Simulation summary

At the EAM (force field) level, FeCoPd (P3m1) shows a cell volume V of 38.09 Å³, a number of formula units Z of 1 and a volume per atom of 12.70 Å³. According to r2SCAN, BaMnCuAsTe (P4/nmm) has a cell volume V of 246.4 Å³, a number of formula units Z of 2 and a volume per atom of 24.64 Å³. At the PBEsol level, cubic PdAsSe (P213, cubic) shows a cell volume V of 224.5 Å³ and a number of atoms in the cell of 12. According to PBEsol, YRu2GeSi (Fmm2) has a cell volume V of 335.1 Å³ and a number of formula units Z of 4. At the r2SCAN level, monoclinic Al2Ge2O7 (C2/c, monoclinic) shows a cell volume V (Z = 4) of 505.1 Å³. According to HSE06, tetragonal In2SbSe (P4/mmm, tetragonal) has a cell volume V of 105.6 Å³ and a number of formula units Z of 1. According to r2SCAN, TaFeSi2 (Pbam) has a cell volume V of 621.1 Å³ and a number of atoms in the cell of 48. According to PBEsol, cubic Li2AgAu (Fm-3m, cubic) has a cell volume V of 233.3 Å³ and a number of atoms in the cell of 16. According to PET-OMat-S (machine-learned potential), hexagonal LaNiSb (P63/mmc, hexagonal) has a cell volume V (Z = 2) of 142.9 Å³. At the r2SCAN+D4 level, orthorhombic Mg2CdSe2Te (Cmc21, orthorhombic) shows a cell volume V of 693.9 Å³, a number of formula units Z of 4 and a volume per atom of 28.91 Å³. According to r2SCAN, ZrSi2 (Cmcm) has a cell volume V (Z = 4) of 201.0 Å³. At the r2SCAN level, orthorhombic Rb3AuPb4 (Pmmn, orthorhombic) shows a cell volume V (Z = 2) of 664.2 Å³.